Crystal & Symmetry & System & Method & Remark & Result \\
\hline
(112)-oriented V6ReFe surface & I4/mmm, tetragonal & - & DFT-r2SCAN & - & E_surf 3.05 J m⁻² \\
Na2SiN2 & C2/m, monoclinic & - & DFT (LDA) & without LO-TO splitting & maximum zone-center phonon frequency (no LO-TO splitting) 1251 1/cm \\
Ca2Zn5Si3 & P-4m2, tetragonal & - & DFT-r2SCAN & - & computed energy band gap 0.00 eV \\
In5SnAs3Te & P1, triclinic & - & DFT-r2SCAN & - & average volume per atom 31.5 Å3/atom \\
Cs2HgGeTe4 & I-42m, tetragonal & - & r2SCAN+rVV10 & - & electron density-of-states effective mass 0.35 m₀; N_c at 300 K 5.3e+18 cm^-3; E_CB2 − E_CB1 1.78 eV; effective mass of a hole (m*_h) 0.88 m₀; density of states effective mass of holes 1.5 m₀; hole effective density of states (Nv) at 300 K 4.4e+19 cm^-3 \\
ordered NaInTe0.5S1.5 & C2, monoclinic & - & DFT-HSE06 & - & computed energy band gap 2.73 eV \\
FePtPd2 & P4/mmm & neutral Pt vacancy, 32-atom cell & PBEsol+DMFT & - & highest long-lived on-site d-electron moment in the paramagnetic (PM) phase 2.977 Bohr magnetons; max. d-shell μ_inst 3.093 Bohr magnetons \\
sinoite (disilicon dinitride oxide) & - & - & BSE on r2SCAN & - & oxygen K-edge XANES linear dichroic signal 3.15 Mb; Bethe-Salpeter exciton binding energy E_b of the first O 1s absorption peak 0.4 eV \\
Sc6PtSb2 & P-62m, hexagonal & - & DFT-r2SCAN & - & CIE 1976 lightness 69; a* (CIELAB colour) 5; b* coordinate in CIELAB colour space 3; C* value in CIELAB color space 6 \\
Sc6Bi2SbTe3 & C2/m, monoclinic & (001)-plane biaxial strain: -1.5% & HSE12s+SOC & - & electronic density of states near the Fermi level (within about 0.4 eV) 0.453 states/eV per atom \\
Rb2PtC2 & P-3m1 & (21-30) surface, ending in Rb over PtC2, from the bulk band edges & DFT-HSE06 & - & E_vac − E_VBM 3.05 eV \\
TlAlV2O8 & C2/m, monoclinic & - & DFT-r2SCAN & - & formation energy from the elements -2.33 eV/atom \\
Ba2HfTiO6 & P4mm & - & r2SCAN+rVV10 & - & compression modulus 160 GPa \\
Ni2Si deposited on AlGaAs2(001) & - & - & DFT-r2SCAN & - & interfacial energy per unit area (γ_int) 1.56 J m⁻² \\
Tl3I2Cl & C2/c & - & r2SCAN shifted to the HSE06 gap + spin-orbit coupling & - & computed absorption edge offset above E_g 0.04 eV; energy at which direct absorption first reaches 10 per micrometre 3.01 eV; optical absorption coefficient for vertical transitions at a wavelength of 589 nm 0.00 per μm; ideal solar conversion efficiency of a 0.5 micron thick PV cell without phonon-assisted absorption 13.4 % \\
Mg2TiNi2 & P-3m1, trigonal & - & DFT-r2SCAN & - & average volume per atom 16.1 Å3/atom \\